Simulation summary

MoSrTlF6 (space group P-31c, No. 163) by r²SCAN+U => magnetisation 0.20 T